- TlAgCd2Cl8 (P2/m): r²SCAN with spin–orbit coupling valence spin splitting 0.00 meV, valence spin splitting coefficient α 0.00 eV Å, conduction spin splitting 0.00 meV, conduction spin splitting coefficient α 0.00 eV Å
- LiAlGeO4 (P4122), neutral O vacancy: r²SCANh change of the net moment by a vacancy 0.00 μB
- YZr2Al2 (P4/mbm): DFT (r2SCAN) states at the Fermi level per eV per atom of its element (Y 4d) 0.93, states at the Fermi level per eV per atom of its element (Zr 4d) 1.19, states at the Fermi level per eV per atom of its element (Al 3p) 0.21
- Zr2Nb(SO4)4F5 (P1, triclinic), NM calculation: DFT (r2SCAN) density 3.08 g/cm³, cohesive energy 5.11 eV/atom